Computed values

| compound | symmetry | case | functional | remark | result | lab value |
|---|---|---|---|---|---|---|
| tetragonal Li2PtCl4 | P4/mmm | - | r²SCAN | - | computed SOC-corrected minimum direct gap 1.46 eV | - |
| WAl6Ge | Pm-3 | - | r²SCAN | - | volume per atom 15.6 Å³/atom | - |
| stannite copper cobalt tin selenide(112) | - | outermost layer 2.5 Se (out of 3 Se), subsurface Se, from the bulk band edges | HSE | - | valence band maximum below the vacuum level 6.26 eV | - |
| Ni2Cu3Al3 | P-1 | - | r²SCAN | - | Ni 3d PDOS at EF (states/eV/Ni atom) 0.44; Cu 3d PDOS at EF (states/eV/Cu atom) 0.090; Al 3p PDOS at EF (states/eV/Al atom) 0.27 | - |
| monoclinic lanthanum magnesium titanate | P2_1/c | - | r²SCAN | - | low-frequency dielectric constant 32.0 | static permittivity = 27 (ceramic, microwave frequency, sol-gel) |
| tetragonal BaFeSi4O10 | P4/nmm | - | r2SCAN+U | - | main component Vzz of the EFG tensor at Si -3.25 ×10²¹ V/m²; Si quadrupolar asymmetry parameter ηQ 0.13 | - |
| triclinic Na3Si3N5 | P-1 | - | r²SCAN | - | electron DOS mass mde 0.43 m_0; effective density of states for electrons at T = 300 K 7.1e+18 cm^-3; energy separation to the next conduction band 1.59 eV; hole mass 3.0 m_0; density-of-states mass md* for holes 4.9 m_0; effective density of states in the valence band at 300 K 2.7e+20 cm^-3 | - |
| corundum-type Mg4Ta2O9 | - | - | r²SCAN | - | r2SCAN phonon thermal conductivity in the a direction at 300 K from Boltzmann transport theory 7.55 W m⁻¹ K⁻¹; lattice thermal conductivity along the b axis at 300 K (BTE, r2SCAN) 7.55 W m⁻¹ K⁻¹; κL along c at 300 K (r2SCAN-BTE) 8.50 W m⁻¹ K⁻¹; mean free path above which phonons carry half of the heat at 300 K (Boltzmann transport, r²SCAN) 71.0 nm; direction-averaged phonon thermal conductivity of the isotopically pure crystal at 300 K from the Boltzmann transport equation with r2SCAN 7.94 W m⁻¹ K⁻¹; four-phonon contribution to the total scattering rate of heat-carrying phonons at 300 K (BTE, r2SCAN) 3.4 % | - |
| rucklidgeite (PbBi2Te4) | R-3m | (0001) surface, ending in Te over Bi | r2SCAN+rVV10 | - | surface energy γ 0.15 J/m^2 | - |
| BaGa2Se4 | Cccm | - | r2SCAN+rVV10 | - | % change in a per 1% change in cell volume 0.20; percent change in lattice parameter b per 1% change in volume 0.39; relative change in cell parameter c (%) for a relative volume change of 1% 0.41 | - |
| orthorhombic ordered Cd0.5Zn0.5Se | Pna2_1 | - | r2SCAN+rVV10 | - | bulk modulus K 60 GPa | - |
| monoclinic RbGaCr2O8 | C2/m | - | r²SCAN | - | G 20.5 GPa; Young's modulus E 50.5 GPa; Poisson's ratio ν 0.23; ρ 3.44 g/cc; bulk modulus of elasticity 24.2 GPa; universal elastic anisotropy index 2.0 | - |
| tetragonal MgHgZn2Te4 | I-4 | - | PET-MAD-S 1.6+D3(BJ) (machine-learned potential) | - | bulk modulus K 44 GPa | - |
| rhombohedral silver tantalate | R3c | - | r2SCAN+rVV10, corrected for spin-orbit coupling | - | computed minimum direct band gap 2.23 eV | - |
| triclinic Ca2P2O7·2H2O | - | - | r²SCAN | - | average on-site harmonic force constant for calcium 129 N/m; average on-site harmonic force constant for hydrogen 260 N/m; average on-site harmonic force constant for phosphorus 1033 N/m; average on-site harmonic force constant for oxygen 395 N/m | - |
| monoclinic SrZrGe2O7 | C2 | - | r²SCAN | signs depend on the cell's orientation | Pockels coefficient r43 -2.58 pm/V; Pockels coefficient r32 -2.05 pm/V; Pockels coefficient r41 2.03 pm/V; Pockels coefficient r52 1.04 pm/V; Pockels coefficient r61 0.79 pm/V; Pockels coefficient r63 0.60 pm/V | - |
| Fe2SeS3 | Pm | - | r²SCAN | - | clamped-ion dielectric permittivity ε(∞) 16.3; ε0 − ε∞ 4.09; RI 4.03; birefringence 0.440; optical reflectivity at photon energies below Eg 0.363; optical polarizability 17.0 Å³ per formula unit | - |
| Sr2Cr2O7 | P-1 | - | r2SCAN+U | - | hole mass 9° off the a-axis 7.5 m_0; effective hole mass at 10 degrees from the direction perpendicular to the a–c plane 18 m_0; m* of holes at 5° from the normal to (001) 35 m_0 | - |
| rhombohedral NaBa3NbS6 | R-3c | - | r2SCAN+rVV10 | - | electron effective mass m* 1.10 m_0 | - |
| tetragonal CsNa3Li12Ge4O16 | I4/m | n-type carriers | HSE06 + SOC | - | maximum S²σ/τ at 300 K 2.9 ×10¹⁰ W/(m K² s); maximum S²σ/τ at 600 K 8.0 ×10¹⁰ W/(m K² s); maximum S²σ/τ at 900 K 14 ×10¹⁰ W/(m K² s) | - |
| tetragonal Y5P4O | I4 | - | r²SCAN | - | average QTAIM atomic volume of Y 15.1 Å^3; average QTAIM atomic volume of P 30.1 Å^3; average QTAIM atomic volume of O 18.1 Å^3 | - |
| cubic cadmium sulfide (100)/cubic copper(I) iodide (100) stack, coincidence cell 2 | - | - | r2SCAN+rVV10 with dielectric-dependent hybrid r2SCAN band edges | not checked against measurements | VBO (CdS relative to CuI) -1.71 eV; CBO (CdS relative to CuI) -2.05 eV | - |
| orthorhombic Mg2Pd7Sb2 | Imm2 | - | r²SCAN | - | absorption cross section per unit volume of a small sphere in water from 400 to 700 nm 24 μm²/μm³; absorption cross section per unit volume of a small sphere in water from 700 to 1350 nm 5.6 μm²/μm³ | - |
| Cu2MgSiSe2S2 | Pmn2_1 | random solid solution | HSE | - | computed electronic band gap Eg with SOC included 2.54 eV; computed band-gap bowing 0.14 eV | - |